Simulation summary

Ag(111) [Fm-3m]/HgCdO2(11-1) [C2/m] interface
functional: r²SCAN+rVV10 with HSE06 band edges
remark: this method failed a lab check: a barrier's change between two metals on one substrate
n-type barrier height: 0.0941 eV
p-type barrier height: 1.76 eV

Tl2CeNpO6 in Fm-3m
functional: r²SCAN+U
E_above_hull: 59 meV per atom
mass per unit volume: 9.00 g cm⁻³

Ruddlesden–Popper Li2SrNb2O7 in I4/mmm
functional: r²SCAN
remark: has imaginary modes; without LO-TO splitting
highest phonon wavenumber at q = 0 (without LO–TO splitting): 793 cm^-1

Sr6Y2Ga4O15 in C2, Y on Ga's site, site 4c at 0.01 0.51 0.23, in the growth that favours it most
functional: r²SCAN with HSE06 band edges
formation energy with the Fermi level at midgap: 0.82 eV

SrPt2As2 in I4/mmm, (1 0 3) face
functional: r²SCAN
remark: perhaps lowered by a distortion
surface energy γ: 0.42 J/m^2

Sr2CoGe2O7 in C2/c
functional: r²SCAN+U
mass per unit volume: 4.65 g cm⁻³
energy relative to the most stable decomposition products: 38 meV per atom

Ta12P7 in P-6
functional: r²SCAN
5d orbital population per Ta atom (occupied states): 4.2
occupied Ta 5d band centre relative to EF: -3.25 eV
3p orbital population per P atom (occupied states): 3.5
occupied P 3p band centre relative to EF: -5.47 eV

RbCu2PaS4 in Ama2
functional: r²SCAN
magnetic moment: 0.00 Bohr magnetons per atom

CuSbS3 in R-3, Sb antisite on the S site (Sb_S)
functional: r²SCAN+rVV10 with HSE06 band edges
remark: further charges may be stable
(2+/3+) charge transition level above the VBM: 0.26 eV
(2+/3+) charge transition level below the CBM: 0.61 eV
(+/2+) charge transition level above the VBM: 0.41 eV
(+/2+) charge transition level below the CBM: 0.46 eV
(0/+) charge transition level above the VBM: 0.77 eV
(0/+) charge transition level below the CBM: 0.10 eV

AgPO3 in P21/c
functional: r²SCAN
vibrational Helmholtz energy A_vib at 50 K: 82 meV per atom
vibrational Helmholtz energy A_vib at 100 K: 79 meV per atom
vibrational Helmholtz energy A_vib at 200 K: 65 meV per atom
vibrational Helmholtz energy A_vib at 298 K: 44 meV per atom
vibrational Helmholtz energy A_vib at 600 K: -51 meV per atom
vibrational Helmholtz energy A_vib at 1000 K: -231 meV per atom

Pt10CuNi in Imm2
functional: PET-OMat-S (machine-learned potential)
aggregate shear-wave velocity VS: 1.554 km s⁻¹
elastic-constant Debye temperature TD: 212.1 K

CoC4N2H4Cl2 in Cmmm
functional: r²SCAN+rVV10
distance between the nearest carbon and hydrogen atoms: 1.08 Å
distance between the nearest carbon and nitrogen atoms: 1.34 Å
distance between the nearest cobalt and nitrogen atoms: 2.11 Å
distance between the nearest cobalt and chlorine atoms: 2.44 Å

La4Sn2N in I4/mmm
functional: r²SCAN
bare plasma frequency ωpl: 2.22 eV
r.m.s. Fermi speed: 2.98 ×10⁵ m/s
electrical resistivity times electron MFP: 31.9 ×10⁻¹⁶ Ω m²
smallest principal plasma frequency: 2.20 eV
largest principal plasma frequency: 2.23 eV
product of resistivity and electron mean free path along the most favourable axis: 30.3 ×10⁻¹⁶ Ω m²

film of Sn on SiGe(100)
functional: r²SCAN
interfacial energy γ: 0.45 J/m^2

Al3NAs2 in I-4m2, at 4 GPa
functional: r²SCAN
remark: without LO-TO splitting
highest phonon wavenumber at q = 0 (without LO–TO splitting): 529 cm^-1

scheelite-type CaSeO4
functional: r²SCAN
maximum phonon wavenumber: 930 cm^-1
frequency of the uppermost LO branch as q → 0: 930 cm^-1
⟨ωph⟩: 397 cm^-1
first-moment Debye temperature: 763 K
width of the largest phonon bandgap: 326 cm^-1
energy of zero-point lattice vibrations: 73.9 meV per atom

Y2ScIn in Cmcm
functional: r²SCAN
incompressibility: 55 GPa

MgTiIr2 in Fm-3m, T = 600 K
functional: r²SCAN
cubic-to-harmonic force ratio in percent at classical thermal displacements: 14
percent 4-phonon contribution to τ⁻¹ of heat-carrying phonons: 10
Wigner coherence term as a percentage of total κL: 1

Sr3(BO3)P in P63/mmc, (11-24) face, O-terminated, with Sr beneath, from the bulk band edges
functional: r²SCAN
E_vac − E_VBM: 2.24 eV

Y3TaO7 in C2221
functional: HSE06
theoretical Eg: 5.18 eV

YRh2GaGe in I4mm
functional: r²SCAN
enthalpy of formation: -0.94 eV/atom

ScMgRh2 in Fm-3m
functional: r²SCAN
remark: metallic, and in good metals electrons carry most of the heat
K/G: 2.15
longitudinal sound velocity: 5.58 km s⁻¹
transverse acoustic velocity: 2.99 km s⁻¹
average sound velocity: 3.34 km s⁻¹
θD: 398 K
glass limit of κ_lat: 1.0 W/m-K

Ta2Al3 in C2/m
functional: r²SCAN
mean Bader effective charge QB of Ta: -0.51 e
mean Bader effective charge QB of Al: 0.34 e

Au9Ge2O8(NO3) in P1
functional: TASK
theoretical smallest vertical gap minus fundamental gap at the TASK level: 0.00 eV

AlIr2O6 in P321
functional: HSE06
largest sphere-integrated Ir moment magnitude: 0.61 μB
largest sphere-integrated O moment magnitude: 0.19 μB

SrCuSbOSe2 in P21/m
functional: r²SCAN
elastic constant C46: 2.8 GPa

Sr4FeRh2O9 in P321
functional: r²SCAN+U
E_above_hull: 0.0 meV per atom
mass per unit volume: 5.85 g cm⁻³

LiCrGe2O6 pyroxene
functional: r²SCAN+U
energy separation between the spin-up and spin-down valence band maxima: 0.98 eV
CBM offset between the two spin channels: 0.31 eV

Sr2GaSn in Amm2
functional: r²SCAN
orbital-resolved DOS at EF for Sr 4d (eV⁻¹ per Sr atom): 0.30
orbital-resolved DOS at EF for Ga 4s (eV⁻¹ per Ga atom): 0.010
orbital-resolved DOS at EF for Ga 4p (eV⁻¹ per Ga atom): 0.49
orbital-resolved DOS at EF for Sn 5s (eV⁻¹ per Sn atom): 0.002
orbital-resolved DOS at EF for Sn 5p (eV⁻¹ per Sn atom): 0.17

fergusonite GdNbO4, (1 1 0) face, d_slab = 4.8 Å
functional: r²SCAN
surface electron affinity χ: 1.93 eV

Yb5Pb3 in P63/mcm, dilute La solute
functional: r²SCAN
remark: it replaces Yb
enthalpy of solution at saturation: 0.27 eV
volume difference relative to the pure host: 9.1 Å³ per solute atom

Y4Si7 in C2/m
functional: r²SCAN
incompressibility: 82 GPa